{"formula": "NaO2Cl", "sg": "#63", "xc": "r²SCAN+D4", "conventional cell volume (Z = 4) [Å³]": 235.3}
{"formula": "WRh2Cu", "sg": "#47", "xc": "DFT-HSE06", "volume of the unit cell (4 atoms) [Å³]": 54.47}
{"formula": "SnPtO4", "sg": "P2/m", "xc": "DFT-PBEsol", "unit cell volume (6 atoms) [Å³]": 68.83}
{"formula": "ErRhGa", "sg": "#62", "xc": "DFT-r2SCAN", "volume of the conventional unit cell (12 atoms) [Å³]": 220.0, "volume per atom [Å³]": 18.33}
{"formula": "VPt3Zn2", "sg": "#123", "xc": "PET-MAD-S 1.6 (machine-learned potential)", "unit cell volume (Z = 1) [Å³]": 85.16}
{"formula": "Zn(BH4)2", "sg": "#98", "xc": "DFT-r2SCAN", "conventional cell volume (44 atoms) [Å³]": 574.2, "volume per atom [Å³]": 13.05}
{"formula": "Y3Co2Si3", "sg": "#63", "xc": "DFT-PBE", "unit-cell volume (Z = 4) [Å³]": 581.4}
{"formula": "BiB3O6", "sg": "#5", "xc": "r²SCAN+rVV10", "conventional cell volume (20 atoms) [Å³]": 216.2, "volume per atom [Å³]": 10.81}
{"formula": "NbSe3", "sg": "#11", "xc": "DFT-PBEsol", "cell volume [Å³]": 509.0, "number of formula units Z": 6, "volume per atom [Å³]": 21.21}
{"formula": "ordered TiGe0.4Si0.6", "sg": "#10", "xc": "DFT-PBEsol", "unit cell volume [Å³]": 145.5, "number of atoms in the cell": 10, "volume per atom [Å³]": 14.55}
{"formula": "Ti2AuCu", "sg": "#99", "xc": "PET-OMAD-S (machine-learned potential)", "unit-cell volume [Å³]": 60.42, "number of atoms in the cell": 4}
{"formula": "Na2RhTeO6", "sg": "#146", "xc": "DFT-r2SCAN", "unit-cell volume (hexagonal axes) [Å³]": 375.6, "number of formula units Z": 3, "volume per atom [Å³]": 12.52}